Computed values

Compound	Space group	Functional	Result
Ir2CoTi3	P4/mmm, tetragonal	r²SCAN	worst-axis ρ0λ 14.2 ×10⁻¹⁶ Ω m²; charge-current spin polarization Pj -4 %
Zn5Ta	Cmmm, orthorhombic	r²SCAN	worst-axis ρ0λ 20.1 ×10⁻¹⁶ Ω m²
AgPt3B	P-6m2, hexagonal	r²SCAN	worst-axis ρ0λ 14.7 ×10⁻¹⁶ Ω m²
SrIr2Ge2	I4/mmm	r²SCAN	worst-axis ρ0λ 27.4 ×10⁻¹⁶ Ω m²
In4Au2Y	P21/m, monoclinic	r²SCAN	worst-axis ρ0λ 34.3 ×10⁻¹⁶ Ω m²
La6Si2C	P21/c, monoclinic	r²SCAN	worst-axis ρ0λ 80.3 ×10⁻¹⁶ Ω m²; charge-current spin polarization Pj 33 %
ScMn3Pt12	P4/mmm	r²SCAN	worst-axis ρ0λ 11.9 ×10⁻¹⁶ Ω m²; charge-current spin polarization Pj 12 %
Zn2Pt8Ge	C2/m, monoclinic	r²SCAN	worst-axis ρ0λ 18.4 ×10⁻¹⁶ Ω m²
CuNi2Sr2	Immm, orthorhombic	r²SCAN	worst-axis ρ0λ 30.2 ×10⁻¹⁶ Ω m²
Sn4Mg3ScSr2	P-4m2, tetragonal	r²SCAN	worst-axis ρ0λ 207 ×10⁻¹⁶ Ω m²
ThCeCs2Se4	P2/m, monoclinic	r²SCAN+rVV10	worst-axis ρ0λ 99.2 ×10⁻¹⁶ Ω m²
PdNi5	Cmmm, orthorhombic	r²SCAN	worst-axis ρ0λ 6.05 ×10⁻¹⁶ Ω m²; charge-current spin polarization Pj 24 %
Rh3Mg2Y	P-3m1, trigonal	r²SCAN	worst-axis ρ0λ 14.0 ×10⁻¹⁶ Ω m²
Mn4NbSc	R3m, rhombohedral	r²SCAN	worst-axis ρ0λ 16.9 ×10⁻¹⁶ Ω m²; charge-current spin polarization Pj 49 %
ZrMn6Al6	Imm2	r²SCAN	worst-axis ρ0λ 51.0 ×10⁻¹⁶ Ω m²
PdY7Se5	Cmcm, orthorhombic	r²SCAN+rVV10	worst-axis ρ0λ 56.4 ×10⁻¹⁶ Ω m²
Ga6TiSc5	C2/m, monoclinic	r²SCAN	worst-axis ρ0λ 30.9 ×10⁻¹⁶ Ω m²
Y4SiPS2	P2/m, monoclinic	r²SCAN	worst-axis ρ0λ 26.5 ×10⁻¹⁶ Ω m²
MgAg3Au4	I4/mmm	r²SCAN	worst-axis ρ0λ 11.0 ×10⁻¹⁶ Ω m²
TaTeSe	P21/m, monoclinic	r²SCAN+rVV10	worst-axis ρ0λ 48.2 ×10⁻¹⁶ Ω m²
FeSc2Ge2	C2/m, monoclinic	r²SCAN	worst-axis ρ0λ 66.0 ×10⁻¹⁶ Ω m²
La5Ir6In11	Cmmm	r²SCAN	worst-axis ρ0λ 109 ×10⁻¹⁶ Ω m²
ZnSr2SbS5	Cmc21, orthorhombic	r²SCAN	worst-axis ρ0λ 51.8 ×10⁻¹⁶ Ω m²
SnCuPr	P63/mmc, hexagonal	r²SCAN	worst-axis ρ0λ 73.4 ×10⁻¹⁶ Ω m²
LaCa3Si8	P-4m2, tetragonal	r²SCAN	worst-axis ρ0λ 57.6 ×10⁻¹⁶ Ω m²
IrY4	I4/m, tetragonal	r²SCAN	worst-axis ρ0λ 43.8 ×10⁻¹⁶ Ω m²
Ga5Co2Y4	P2/m, monoclinic	r²SCAN	worst-axis ρ0λ 43.2 ×10⁻¹⁶ Ω m²
Pd4Ce2LaSi4	Immm, orthorhombic	r²SCAN	worst-axis ρ0λ 44.4 ×10⁻¹⁶ Ω m²
Zn4Mg5Ba2	C2/m, monoclinic	r²SCAN	worst-axis ρ0λ 30.1 ×10⁻¹⁶ Ω m²
Mg7La	P-6m2, hexagonal	r²SCAN	worst-axis ρ0λ 21.7 ×10⁻¹⁶ Ω m²
La11Co5In	C2/m	r²SCAN	worst-axis ρ0λ 43.5 ×10⁻¹⁶ Ω m²; charge-current spin polarization Pj 1 %
Fe3SbP6O24	R3, rhombohedral	r²SCAN+U	worst-axis ρ0λ 339 ×10⁻¹⁶ Ω m²; charge-current spin polarization Pj -100 %